Crystal; Space group; Method; Result
Ba5Zr5Ge2S19; No. 4; DFT (r2SCAN); "volume of the unit cell (62 atoms) 1530 Å³; volume per atom 24.67 Å³"
ordered Ge0.375Si0.625; No. 6; DFT-PBE; "volume of the unit cell 344.6 Å³; number of atoms in the cell 16"
FeCoAl2As2; No. 166; MACE-MPA-0 (machine-learned potential); "unit-cell volume (hexagonal axes) 271.1 Å³; number of formula units Z 3"
NiPt; No. 194; DFT (r2SCAN); cell volume (4 atoms) 53.08 Å³
AuV3O8; P21/m; PBE+U; "unit cell volume 313.2 Å³; number of atoms in the cell 24"
C14H12N2O4; No. 2; r²SCAN+D4; cell volume (32 atoms) 296.2 Å³
Cu3Au7; P4/mmm; DFT (r2SCAN); "conventional cell volume 157.5 Å³; number of atoms in the cell 10"
beryllium selenide; No. 136; DFT (r2SCAN); "unit cell volume (Z = 4) 144.4 Å³; volume per atom 18.05 Å³"
Ta3Hg; No. 223; DFT (r2SCAN); "unit cell volume 147.0 Å³; number of atoms in the cell 8; volume per atom 18.38 Å³"
black P; Cmce; r²SCAN+D4; volume of the conventional unit cell (8 atoms) 157.5 Å³
CSi5; No. 119; PET-OMat-S (machine-learned potential); "cell volume 199.9 Å³; number of atoms in the cell 12"
CsK2Ag3As2; No. 166; DFT (r2SCAN); "unit-cell volume (hexagonal axes) 695.3 Å³; number of atoms in the cell 24"